First-principles data

MnFeP2 [Pmn21, No. 31] / DFT-PBEsol / net moment per formula unit 0.89 μB